Simulation summary

formula, symmetry, method, result
Li₂HfBr₆, P-31m, rev-vdW-DF2, volume of the conventional unit cell 238.5 Å³; number of formula units Z 1
Na₂LiPb, F-43m, r2SCAN+rVV10, volume of the unit cell (16 atoms) 397.5 Å³; volume per atom 24.85 Å³
NbTa5, Cmmm, r2SCAN+rVV10, unit cell volume 214.7 Å³; number of formula units Z 2; volume per atom 17.89 Å³
AuThNTe, P4/nmm, r2SCAN+rVV10, cell volume V 172.2 Å³; number of formula units Z 2
NbCo3, P63/mmc, PBE, cell volume 95.57 Å³; number of formula units Z 2
SnMoS₂Se₂, Cm, rVV10, volume of the conventional unit cell 284.6 Å³; number of formula units Z 2
AgAlSi₂As₄, I-4, r2SCANh, unit cell volume 354.2 Å³; number of formula units Z 2
GeSn₃O₈, P2/m, PBEsol, unit-cell volume 137.7 Å³; number of formula units Z 1